Computed values

crystal; space group; method; remark; result
zinc-blende InP; -; GFN1-xTB (tight binding); -; unit cell volume (8 atoms) 213.3 Å³
trigonal CdCuLaAs₂; P3m1; LDA; -; "volume of the unit cell 108.0 Å³; number of atoms in the cell 5"
tetragonal Zn₂PdAgTi₈; I4/mmm; HSE06; -; "cell volume 391.3 Å³; number of formula units Z 2"
FeNi2GaN; P4/mmm; PET-OMat-S (machine-learned potential); -; "conventional cell volume 54.20 Å³; number of atoms in the cell 5"
tetragonal Mn₂Bi₂Cs₉Cl₇; I4/mmm; r2SCAN+rVV10; -; "unit cell volume 1604 Å³; number of atoms in the cell 40"
triclinic In₃Mg₂S₆; P1; HSE06; -; "unit-cell volume 584.1 Å³; number of atoms in the cell 22; volume per atom 26.55 Å³"
tetragonal CuTa; P4/nmm; PET-MAD-S 1.6 (machine-learned potential); -; "volume of the unit cell 59.53 Å³; number of formula units Z 2"
tetragonal SnGe₂SiS₈; P4̄; HISS; -; "unit-cell volume 295.3 Å³; number of formula units Z 1"
orthorhombic TiMnCu₂S₄; Fmm2; SevenNet-0+D3(BJ) (machine-learned potential); -; unit cell volume (Z = 4) 587.6 Å³
Cs2IrF6; Fm-3m; SevenNet-0 (machine-learned potential); -; "cell volume 772.3 Å³; number of formula units Z 4"
cubic In₈AuAg₃; Pm3̄m; LDA; -; volume of the unit cell (Z = 1) 269.4 Å³
AlSe; P63mc; BLYP+D3(BJ); -; unit cell volume (16 atoms) 393.9 Å³
tetragonal MnPt; P4/mmm; LAK; doubtful: it relaxed to a cell whose proportions differ from the given one's by over 8%; "volume of the unit cell 30.97 Å³; number of atoms in the cell 2"
monoclinic Ti₅O; C2/c; r2SCAN; -; unit cell volume (Z = 4) 356.9 Å³
tetragonal InScYN₃; I4mm; SevenNet-0 (machine-learned potential); -; cell volume V (12 atoms) 159.0 Å³
BaCaS2; P63/mmc; r2SCAN; -; "unit-cell volume 220.3 Å³; number of atoms in the cell 8"
rhombohedral Ru₅GeSi₄; R3̄m; SevenNet-l3i5 (machine-learned potential); -; "conventional cell volume (hexagonal axes) 389.1 Å³; number of formula units Z 3"
hexagonal RhBa₃C₃N₃; P6₃/m; r2SCAN; -; "unit cell volume 433.0 Å³; number of atoms in the cell 20"
tetragonal AlGaIn₂N₄; P4̄m2; SevenNet-l3i5 (machine-learned potential); -; "volume of the unit cell 107.7 Å³; number of atoms in the cell 8"
SrBa4Se4S; Immm; PET-OMat-S (machine-learned potential); -; "conventional cell volume 709.5 Å³; number of formula units Z 2"
Cs4Br9Cl3; Pmn21; r2SCAN+rVV10; -; "unit-cell volume 1153 Å³; number of formula units Z 2"
cubic CaF₂; Fm3̄m; r2SCAN; -; "unit-cell volume (Z = 4) 162.0 Å³; volume per atom 13.50 Å³"
chalcopyrite AlCuS₂; -; HSE06+D3; -; "unit cell volume 287.0 Å³; number of formula units Z 4; volume per atom 17.94 Å³"
tetragonal CsPO₃; P4̄2₁c; r2SCAN; -; "unit cell volume 744.0 Å³; number of atoms in the cell 40"